Calculated properties

Formula	Symmetry	Method	Remark	Result
orthorhombic cesium praseodymium fluoride (Cs2PrF5)	Pnma, #62	HSE06	4f levels left out	calculated smallest direct band-gap energy Eg,dir 8.68 eV
monoclinic barium silver plutonium oxide (BaAgPuO5)	C2/c, #15	r2SCAN+U	-	calculated smallest direct band-gap energy Eg,dir 1.35 eV; calculated band gap with SOC 0.92 eV
tetragonal Mg4SSe2Te	I-42m, #121	HSE06	-	calculated smallest direct band-gap energy Eg,dir 3.37 eV; calculated band gap with SOC 3.24 eV
rhombohedral Ca3INa3O8	R-3m, #166	r2SCAN	-	calculated smallest direct band-gap energy Eg,dir 1.49 eV; calculated band gap with SOC 1.49 eV
rhombohedral GeI2Y2	R-3m, #166	HSE06	-	calculated smallest direct band-gap energy Eg,dir 1.04 eV
trigonal cesium rubidium potassium antimonide (CsRbKSb)	P-3m1, #164	HSE06	-	calculated smallest direct band-gap energy Eg,dir 0.94 eV; calculated band gap with SOC 0.77 eV; calculated minimum direct band gap with spin-orbit coupling 0.77 eV
orthorhombic barium strontium oxide (Ba3Sr4O7)	Immm, #71	HSE06	-	calculated smallest direct band-gap energy Eg,dir 3.85 eV; calculated band gap with SOC 3.75 eV
tetragonal rubidium manganese iodide (Rb2MnI5)	I4mm, #107	HSE06	-	calculated smallest direct band-gap energy Eg,dir 0.44 eV
monoclinic lithium ruthenium oxide (Li3RuO4)	P2/c, #13	HSE06	-	calculated smallest direct band-gap energy Eg,dir 2.84 eV
monoclinic (NH4)2CuF4·2H2O	C2/c, #15	HSE06	-	calculated smallest direct band-gap energy Eg,dir 4.97 eV
orthorhombic strontium thorium sulfide (Sr3ThS7)	Imm2, #44	HSE06	-	calculated smallest direct band-gap energy Eg,dir 2.56 eV; calculated band gap with SOC 2.53 eV; calculated minimum direct band gap with spin-orbit coupling 2.55 eV
monoclinic potassium neodymium thulium selenide (K3Nd2TmSe6)	C2/m, #12	HSE06	4f levels left out	calculated smallest direct band-gap energy Eg,dir 3.12 eV
monoclinic O9SiTi2Y2	C2/m, #12	HSE06	-	calculated smallest direct band-gap energy Eg,dir 4.30 eV; calculated band gap with SOC 4.27 eV
rhombohedral rubidium thallium iodide (RbTlI2)	R-3m, #166	HSE06	-	calculated smallest direct band-gap energy Eg,dir 3.83 eV; calculated band gap with SOC 3.44 eV; calculated minimum direct band gap with spin-orbit coupling 3.44 eV
MgCuP	Pnma	HSE06	-	calculated smallest direct band-gap energy Eg,dir 1.44 eV; calculated band gap with SOC 0.49 eV
monoclinic MnS4Si	C2/m, #12	HSE06	-	calculated smallest direct band-gap energy Eg,dir 1.43 eV